{"formula": "Sc₆TeO₁₂", "sg": "R3̄", "xc": "r²SCAN", "cell volume (hexagonal axes) [Å³]": 647.7, "number of atoms in the cell": 57}
{"formula": "CoRh₃", "sg": "P6₃/mmc", "xc": "r²SCAN", "cell volume (Z = 2) [Å³]": 105.8}
{"formula": "Ni₂Ge₂P", "sg": "P2₁/m", "xc": "r²SCAN", "cell volume (Z = 2) [Å³]": 144.8}
{"formula": "SnMoTeO₈", "sg": "P3m1", "xc": "PBE+D3(BJ)", "cell volume [Å³]": 180.2, "number of atoms in the cell": 11}
{"formula": "VIrGa", "sg": "P6̄2m", "xc": "r²SCAN", "cell volume (9 atoms) [Å³]": 125.6}
{"formula": "wurtzite MgTe", "sg": "P63mc", "xc": "PBE", "cell volume [Å³]": 137.9, "number of formula units Z": 2}
{"formula": "ThCu₂P₂", "sg": "P3̄m1", "xc": "PBEsol", "cell volume [Å³]": 87.63, "number of formula units Z": 1}
{"formula": "Zr4AsSe5", "sg": "C2/m", "xc": "HSE12", "cell volume (20 atoms) [Å³]": 468.6, "volume per atom [Å³]": 23.43}
{"formula": "RbLuW₂O₈", "sg": "R3̄", "xc": "HSE06", "cell volume (hexagonal axes) [Å³]": 732.6, "number of formula units Z": 3}
{"formula": "yttrium niobate (YNbO₄)", "sg": "P2/c", "xc": "SevenNet-l3i5 (machine-learned potential)", "cell volume [Å³]": 152.1, "number of atoms in the cell": 12}
{"formula": "K₅NaSe₃", "sg": "P6̄2m", "xc": "WC", "cell volume [Å³]": 318.0, "number of formula units Z": 1, "volume per atom [Å³]": 35.33}
{"formula": "Ag₂In₂Se₃S", "sg": "C2", "xc": "PBEsol", "cell volume (16 atoms) [Å³]": 421.3}
{"formula": "Hf₂CSb", "sg": "R3̄m", "xc": "LAK", "cell volume (hexagonal axes, Z = 3) [Å³]": 215.9}
{"formula": "CsNaHgO2", "sg": "I4mm", "xc": "HSE06", "cell volume [Å³]": 247.6, "number of atoms in the cell": 10}
{"formula": "Rb₂SnH₅F", "sg": "I4mm", "xc": "PBEsol", "cell volume (Z = 2) [Å³]": 303.9}
{"formula": "Na₄SeS", "sg": "P4/mmm", "xc": "TPSS", "cell volume [Å³]": 151.4, "number of atoms in the cell": 6, "volume per atom [Å³]": 25.24}